Simulation summary

Formula, Symmetry, Method, Result
vanadium aluminum carbide (V2AlC), "R3m, no. 160", r²SCAN, absorptive part of the interband relative permittivity at 0.5 eV 34; absorptive part of the interband relative permittivity at 0.75 eV 26; absorptive part of the interband relative permittivity at 1 eV 23; absorptive part of the interband relative permittivity at 1.25 eV 19; absorptive part of the interband relative permittivity at 1.5 eV 19; absorptive part of the interband relative permittivity at 2 eV 18
V-Cu-Sn compound V2CuSn, "P4/mmm, no. 123", r²SCAN, absorptive part of the interband relative permittivity at 0.5 eV 23; absorptive part of the interband relative permittivity at 0.75 eV 20; absorptive part of the interband relative permittivity at 1 eV 14; absorptive part of the interband relative permittivity at 1.25 eV 16; absorptive part of the interband relative permittivity at 1.5 eV 20; absorptive part of the interband relative permittivity at 2 eV 24
Ir-Zn compound IrZn3, "I4/mmm, no. 139", r²SCAN, absorptive part of the interband relative permittivity at 0.5 eV 12; absorptive part of the interband relative permittivity at 0.75 eV 18; absorptive part of the interband relative permittivity at 1 eV 29; absorptive part of the interband relative permittivity at 1.25 eV 22; absorptive part of the interband relative permittivity at 1.5 eV 18; absorptive part of the interband relative permittivity at 2 eV 12
zirconium niobium sulfide (ZrNb4S8), "P63/mmc, no. 194", r²SCAN, absorptive part of the interband relative permittivity at 3 eV 10; absorptive part of the interband relative permittivity at 5 eV 9.9
Y-Pt-Al compound YPt2Al5, "Immm, no. 71", r²SCAN, absorptive part of the interband relative permittivity at 0.5 eV 26; absorptive part of the interband relative permittivity at 0.75 eV 26; absorptive part of the interband relative permittivity at 1 eV 25; absorptive part of the interband relative permittivity at 1.25 eV 29; absorptive part of the interband relative permittivity at 1.5 eV 31; absorptive part of the interband relative permittivity at 2 eV 25
Y-Fe-Zn compound YFe4Zn, "F-43m, no. 216", r²SCAN, absorptive part of the interband relative permittivity at 3 eV 12; absorptive part of the interband relative permittivity at 5 eV 9.6
strontium silver indium germanide (Sr2Ag3In4Ge), "P-4m2, no. 115", r²SCAN, absorptive part of the interband relative permittivity at 3 eV 10; absorptive part of the interband relative permittivity at 5 eV 4.0
Ba-Al-Bi compound BaAlBi2, "P4/nmm, no. 129", r2SCAN+rVV10, absorptive part of the interband relative permittivity at 0.5 eV 28; absorptive part of the interband relative permittivity at 0.75 eV 14; absorptive part of the interband relative permittivity at 1 eV 9.6; absorptive part of the interband relative permittivity at 1.25 eV 6.9; absorptive part of the interband relative permittivity at 1.5 eV 6.5; absorptive part of the interband relative permittivity at 2 eV 8.6
Ti-Ta-Ni compound TiTaNi4, "P4/mmm, no. 123", r²SCAN, absorptive part of the interband relative permittivity at 3 eV 34; absorptive part of the interband relative permittivity at 5 eV 12
Zr4AlC2, Cmcm, r²SCAN, absorptive part of the interband relative permittivity at 3 eV 13; absorptive part of the interband relative permittivity at 5 eV 8.7
Mg3Ga4Ge2, P-62m, r²SCAN, absorptive part of the interband relative permittivity at 3 eV 23; absorptive part of the interband relative permittivity at 5 eV 4.3
La-Hf-Pt compound LaHfPt, "P4/nmm, no. 129", r²SCAN, absorptive part of the interband relative permittivity at 3 eV 11; absorptive part of the interband relative permittivity at 5 eV 12
SrMg3Ir, P4/nmm, r²SCAN, absorptive part of the interband relative permittivity at 3 eV 12; absorptive part of the interband relative permittivity at 5 eV 3.9
barium rhodium phosphide (BaRh3P2), "C2/m, no. 12", r²SCAN, absorptive part of the interband relative permittivity at 0.5 eV 58; absorptive part of the interband relative permittivity at 0.75 eV 40; absorptive part of the interband relative permittivity at 1 eV 30; absorptive part of the interband relative permittivity at 1.25 eV 22; absorptive part of the interband relative permittivity at 1.5 eV 23; absorptive part of the interband relative permittivity at 2 eV 17
Ni-Pd-Zn compound Ni5PdZn6, "Cmmm, no. 65", r²SCAN, absorptive part of the interband relative permittivity at 0.5 eV 16; absorptive part of the interband relative permittivity at 0.75 eV 19; absorptive part of the interband relative permittivity at 1 eV 22; absorptive part of the interband relative permittivity at 1.25 eV 21; absorptive part of the interband relative permittivity at 1.5 eV 19; absorptive part of the interband relative permittivity at 2 eV 14
TiPtZnAl, F-43m, r²SCAN, absorptive part of the interband relative permittivity at 0.5 eV 11; absorptive part of the interband relative permittivity at 0.75 eV 11; absorptive part of the interband relative permittivity at 1 eV 5.6; absorptive part of the interband relative permittivity at 1.25 eV 8.9; absorptive part of the interband relative permittivity at 1.5 eV 36; absorptive part of the interband relative permittivity at 2 eV 19